Simulation summary

Within r²SCAN, NaH2PO4·H2O (Pna21) is found to have a unit cell volume (Z = 4) of 434.7 Å³ and a volume per atom of 9.880 Å³.

Ag1 Nb1 Ru1 (P6_3/mmc) was studied in r2SCAN-L, where its conventional cell volume (Z = 2) equals 98.65 Å³.

LiMn2F6 (P42nm) was studied in r2SCAN+U, where its cell volume V equals 212.6 Å³ and its number of formula units Z equals 2.

Li2YBiI6 (P21/m) was studied in r2SCAN+D4, where its cell volume V equals 757.8 Å³, its number of formula units Z equals 2 and its volume per atom equals 37.89 Å³.

Within r²SCAN, Ag1 Cs2 F4 (Cmce) is found to have a unit cell volume (28 atoms) of 595.3 Å³.

Within GGA-PBEsol, CsTe (Pbam) is found to have a unit-cell volume of 341.9 Å³ and a number of atoms in the cell of 8.

tetragonal strontium stannate (I4/mcm) was studied in HSE, where its volume of the unit cell equals 264.7 Å³ and its number of formula units Z equals 4.

Within r²SCAN, Ge1 Pd6 Si2 (P-6) is found to have a unit cell volume of 130.3 Å³ and a number of formula units Z of 1.

Within PET-OMAD-S (machine-learned potential), Al1 Ga2 In1 P4 (Cm) is found to have a cell volume of 342.9 Å³, a number of formula units Z of 2 and a volume per atom of 21.43 Å³.

Within rev-vdW-DF2, boron monoselenide (BSe) (R-3m) is found to have a volume of the conventional unit cell (hexagonal axes, Z = 6) of 195.2 Å³ and a volume per atom of 16.27 Å³.

Within GGA-PBEsol, Al4 Ga1 N5 (Imm2) is found to have a conventional cell volume of 213.1 Å³ and a number of formula units Z of 2.

D019 WIr3 was studied in PET-OMat-S (machine-learned potential), where its unit cell volume equals 117.6 Å³, its number of atoms in the cell equals 8 and its volume per atom equals 14.70 Å³.

Mo1 Nb11 (Immm) was studied in GGA-PBEsol, where its unit-cell volume equals 415.0 Å³ and its number of atoms in the cell equals 24.

Cu1 Pd1 Sn1 (F-43m) was studied in r²SCAN, where its volume of the unit cell (12 atoms) equals 222.6 Å³.

Within PET-OMat-S (machine-learned potential), As1 Mg1 Pb2 Sb1 (Cmc2_1) is found to have a conventional cell volume of 605.2 Å³ and a number of atoms in the cell of 20.

alpha-BaZn2P2 was studied in r²SCAN, where its volume of the conventional unit cell equals 423.6 Å³ and its number of atoms in the cell equals 20.

Within r2SCAN+rVV10, Ca3Pa2MgAs6 (C2/m) is found to have a unit cell volume (Z = 2) of 600.7 Å³.

Within GGA-PBE, Al4 As1 Sb3 (R3m) is found to have a cell volume (hexagonal axes) of 686.7 Å³ and a number of formula units Z of 3.

Within r2SCAN+U, O7 P2 V1 (Cc) is found to have a cell volume V of 476.8 Å³ and a number of atoms in the cell of 40.

Within r²SCAN, Ca6 Pt5 (Immm) is found to have a conventional cell volume (Z = 2) of 499.4 Å³.

Within GGA-PBEsol, Br4 Ca1 Cs2 I2 Mg1 (I4/mmm) is found to have a cell volume V (Z = 2) of 717.2 Å³.

Within r2SCAN+rVV10, BaCeAsP (F-43m) is found to have a conventional cell volume (Z = 16) of 1900 Å³.

Sr2Nb5O9 (P4/mmm) was studied in r2SCAN+rVV10, where its unit cell volume (Z = 1) equals 205.8 Å³ and its volume per atom equals 12.86 Å³.

Within GGA-PBEsol, manganese arsenide (MnAs) (Pnma) is found to have a volume of the unit cell of 109.0 Å³ and a number of formula units Z of 4.